Within PBEsol, Co2CeP2 (space group I4/mmm, No. 139) is found to have a mean nearest-neighbour (NN) distance of cobalt for a coordination number of 4 of 2.234 angstrom.